DFT results

crystal	space group	functional	cell volume V [Å³]	number of formula units Z
KCoMnS3	P21/m	r2SCAN	269.0	2